DFT results

We ran r²SCAN+rVV10 with HSE06 band edges on a cubic ZnSe (110)/monoclinic Gd3BiO3 (100) stack (remark: 4f levels left out) and found that its valence-band offset (ZnSe minus Gd3BiO3) is -2.41 eV and its conduction-band offset (ZnSe minus Gd3BiO3) is -0.69 eV.

We ran r²SCAN+rVV10 on a chalcopyrite CuAlTe2 (110)/tetragonal CuInSe2 (110) stack and found that its valence-band offset (CuAlTe2 minus CuInSe2) is 0.20 eV.